Computed values

We ran vdW-DF-cx on SnS (Pnma) and found that its E_form is -0.52 eV atom⁻¹. As measured, it has a formation enthalpy of -23 kcal/mol.
We ran DFT-r2SCAN on SrAg2Sn2Te4 (R-3m) and found that its E_form is -0.56 eV atom⁻¹.
We ran DFT-r2SCAN on Hg6(PF6)Te4F3 (P3m1) and found that its E_form is -1.46 eV atom⁻¹.
When AlTaC2 (R-3m) is calculated with PET-MAD-S 1.6 (machine-learned potential), the E_form is -0.27 eV atom⁻¹.